Computed values

V2Ca2O7 [P-1] by r2SCAN (remark: or more) → largest principal value of the conduction-band effective mass tensor 50 m0